Computed values

orthorhombic GaSrSi (space group Pmmm) | r²SCAN | energy above hull 0.0 meV/atom | cohesive energy 3.65 eV/atom | states at Fermi level 0.33 per eV per atom | unenhanced Sommerfeld coefficient 2.31 mJ/(mol K²) | density 4.30 g/cm³
orthorhombic Nb₁₃Ta₃ (space group Amm2) | r²SCAN | energy above hull 0.0 meV/atom | cohesive energy 6.72 eV/atom | states at Fermi level 1.35 per eV per atom | unenhanced Sommerfeld coefficient 50.9 mJ/(mol K²) | density 10.08 g/cm³ | formation energy with spin-orbit coupling -0.004 eV/atom
orthorhombic Ni₄Ba₃As₄ (space group Pmmm) | r²SCAN | energy above hull 174 meV/atom | cohesive energy 3.95 eV/atom | states at Fermi level 0.47 per eV per atom | unenhanced Sommerfeld coefficient 12.1 mJ/(mol K²) | density 6.63 g/cm³
Y3Rh7Pt2 (space group R-3m) | r²SCAN | energy above hull 18 meV/atom | cohesive energy 5.85 eV/atom | states at Fermi level 0.66 per eV per atom | unenhanced Sommerfeld coefficient 18.7 mJ/(mol K²) | density 10.99 g/cm³ | formation energy with spin-orbit coupling -0.695 eV/atom
Zr4C2SbS (space group P-6m2) | r²SCAN | energy above hull 9 meV/atom | cohesive energy 6.66 eV/atom | states at Fermi level 0.35 per eV per atom | unenhanced Sommerfeld coefficient 6.64 mJ/(mol K²) | density 6.72 g/cm³ | formation energy with spin-orbit coupling -1.227 eV/atom
rhombohedral InZnRhSr (space group R3m) | r²SCAN | energy above hull 86 meV/atom | cohesive energy 3.21 eV/atom | states at Fermi level 0.75 per eV per atom | unenhanced Sommerfeld coefficient 7.12 mJ/(mol K²) | density 6.33 g/cm³
tetragonal CuPd₃Zr₈ (space group P4/mmm) | r²SCAN | energy above hull 3 meV/atom | cohesive energy 5.54 eV/atom | states at Fermi level 0.62 per eV per atom | unenhanced Sommerfeld coefficient 17.4 mJ/(mol K²) | density 7.75 g/cm³
cubic GaCuPtMn (space group F4̄3m) | r²SCAN | energy above hull 54 meV/atom | cohesive energy 4.35 eV/atom | states at Fermi level 0.36 per eV per atom | unenhanced Sommerfeld coefficient 3.44 mJ/(mol K²) | density 11.38 g/cm³ | formation energy with spin-orbit coupling -0.426 eV/atom
V6NiPd (space group Pm-3) | r²SCAN | energy above hull 15 meV/atom | cohesive energy 4.75 eV/atom | states at Fermi level 0.94 per eV per atom | unenhanced Sommerfeld coefficient 17.68 mJ/(mol K²) | density 7.42 g/cm³
tetragonal Pd₅Ca₄Sr (space group P4/mmm) | r²SCAN | energy above hull 29 meV/atom | cohesive energy 3.69 eV/atom | states at Fermi level 0.33 per eV per atom | unenhanced Sommerfeld coefficient 7.7 mJ/(mol K²) | density 5.82 g/cm³
cubic Sc₄As₃ (space group I4̄3d) | r²SCAN | energy above hull 46 meV/atom | cohesive energy 4.89 eV/atom | states at Fermi level 0.64 per eV per atom | unenhanced Sommerfeld coefficient 10.64 mJ/(mol K²) | density 4.91 g/cm³
Mg3Ir2PdIn3 (space group P-62m) | r²SCAN | energy above hull 79 meV/atom | cohesive energy 3.79 eV/atom | states at Fermi level 0.36 per eV per atom | unenhanced Sommerfeld coefficient 7.65 mJ/(mol K²) | density 9.33 g/cm³ | formation energy with spin-orbit coupling -0.372 eV/atom
orthorhombic Mn₄Ac₃CaO₁₂ (space group Amm2) | r2SCAN+U | energy above hull 0.0 meV/atom | states at Fermi level 0.08 per eV per atom | unenhanced Sommerfeld coefficient 3.8 mJ/(mol K²) | density 7.78 g/cm³ | formation energy with spin-orbit coupling -2.906 eV/atom
monoclinic Zn₂Pd₂Zr₂Mg (space group C2/m) | r²SCAN | energy above hull 54 meV/atom | cohesive energy 3.97 eV/atom | states at Fermi level 0.57 per eV per atom | unenhanced Sommerfeld coefficient 9.38 mJ/(mol K²) | density 7.51 g/cm³
monoclinic Au₂PdLa₈ (space group C2/m) | r²SCAN | energy above hull 27 meV/atom | cohesive energy 4.33 eV/atom | states at Fermi level 0.85 per eV per atom | unenhanced Sommerfeld coefficient 22.0 mJ/(mol K²) | density 7.88 g/cm³ | formation energy with spin-orbit coupling -0.493 eV/atom
Eu4Mg4Fe3H22 (space group P-43m) | r²SCAN | energy above hull 0.0 meV/atom | cohesive energy 2.93 eV/atom | states at Fermi level 0.08 per eV per atom | unenhanced Sommerfeld coefficient 6.3 mJ/(mol K²) | density 4.79 g/cm³